Simulation summary

- InFe$_{2}$Si (space group P4/mmm, tetragonal): MACE-MPA-0 (machine-learned potential) unit cell volume (4 atoms) 54.26 Å³
- ZrGeSi (space group Fdd2, orthorhombic): PET-OMat-S (machine-learned potential) unit cell volume (24 atoms) 421.4 Å³
- Mg2CdFeO4 (space group P4/mmm): SevenNet-l3i5 (machine-learned potential) unit cell volume (8 atoms) 98.09 Å³, volume per atom 12.26 Å³
- Mo$_{2}$ZrN$_{4}$ (space group Pnnm, orthorhombic): r2SCAN unit cell volume 159.3 Å³, number of formula units Z 2
- Rb2MgThSe4 (space group P2/m): r2SCAN+rVV10 unit cell volume (Z = 1) 242.0 Å³
- Y$_{3}$CeCs$_{4}$Se$_{8}$ (space group R-3m, rhombohedral): r2SCAN+rVV10 unit cell volume (hexagonal axes) 1571 Å³, number of atoms in the cell 48
- PbRbPS$_{4}$ (space group P2$_{1}$2$_{1}$2$_{1}$, orthorhombic): r2SCAN+rVV10 unit cell volume (28 atoms) 742.6 Å³
- CrSi2-type TaGe$_{2}$: r2SCAN unit cell volume (Z = 3) 144.4 Å³, volume per atom 16.04 Å³
- AlMo$_{2}$ZrN$_{4}$ (space group P3m1, trigonal): r2SCAN+SOC unit cell volume 99.24 Å³, number of formula units Z 1, volume per atom 12.41 Å³
- GaB3N3P (space group Pmm2): GFN1-xTB (tight binding) unit cell volume 95.96 Å³, number of formula units Z 1
- Pt$_{2}$U (space group Cmcm, orthorhombic): PBEsol unit cell volume (Z = 4) 223.3 Å³
- TiAl2NbCo8 (space group R3m): MACE-MPA-0 (machine-learned potential) unit cell volume (hexagonal axes, 36 atoms) 443.5 Å³, volume per atom 12.32 Å³